Computed values

crystal; space group; case; method; result
silver cadmium aluminum telluride AgCd2AlTe4; I-42m; hydrogen at an interstitial site (H_i); HSE; "(+1/-1) thermodynamic transition level above the valence band edge 1.03 eV; (+1/-1) thermodynamic transition level below the conduction band edge 0.80 eV"
SSe2TeZn4; I-42m; -; r²SCAN; ΔH_f -0.79 eV/atom
Li2BaMg2Ge2; R-3m; -; r²SCAN; "mean net atomic charge of Li from Bader analysis 0.85 e; mean net atomic charge of Ba from Bader analysis 1.23 e; mean net atomic charge of Mg from Bader analysis 1.46 e; mean net atomic charge of Ge from Bader analysis -2.92 e"
Zr3Pt10Au2 intermetallic; P3m1; (0001)-oriented surface; GGA-PBEsol; surface energy 1.07 J/m2
lanthanum gadolinium nitride La3GdN4; P1; -; r²SCAN; "formation energy relative to the convex hull 23 meV per atom; cohesive energy 5.94 eV/atom; calculated density 7.30 g/cc"
cerium zirconium titanium nitride Ce2ZrTiN5; Cmc21; -; r²SCAN; DOS at E_F 0.50 per eV per atom
Ta4Se3S5; Cm; Cm order with 50% unlike pairs; rVV10; V/N 21.6 Å^3/atom
LiI(100) (Fm-3m) covered by PtS2(0001) (P-3m1); -; -; r2SCAN+rVV10 with HSE06 band edges; "valence band step from the substrate to the film 0.46 eV; conduction band step from the substrate to the film -3.30 eV"
C14H16N6O4; P21; -; r2SCAN+rVV10; electron band mass 12.00 m_e
FHIK; Cm; -; r2SCAN shifted to the HSE06 gap + spin-orbit coupling; "long-wavelength refractive index 1.70; ε_∞ 2.90; 589 nm refractive index 1.74; long-wavelength birefringence 0.106; birefringence at 589 nm 0.114; Abbe coefficient 30"
Cs2TlSb; P21/m; -; r2SCAN+rVV10; ΔH_f -0.47 eV/atom
ordered Cd0.25Zn0.75O; P-4m2; under uniaxial strain of +1% in the [001] direction; GGA-PBEsol; lowest zone-center optical phonon frequency (negative if imaginary) 62.63 cm^-1
2H-MoSe2; P63/mmc; Ni substituting for Mo, 1 in 8; PBEsol+DMFT; "largest screened d-shell local moment in the paramagnetic phase 0.171 μ_B; highest instantaneous on-site magnetic moment of the d electrons 1.783 μ_B"
InSb(110) (F-43m) deposited on CdSe(10-10) (P63mc); -; -; r2SCAN+rVV10; "work of separation per unit area 0.34 J/m2; shortest film–substrate distance 2.67 angstrom; interface dipole Δ -0.36 eV"
ordered Ga0.875Al0.125Sb; F-43m; -; HSE; smallest HSE06 direct gap between the first and second conduction bands near the band edge (up to 5 eV) 0.03 eV
VRu2Zn intermetallic; Fm-3m; -; r²SCAN; "mean net atomic charge of V from Bader analysis 1.19 e; mean net atomic charge of Ru from Bader analysis -0.71 e; mean net atomic charge of Zn from Bader analysis 0.24 e"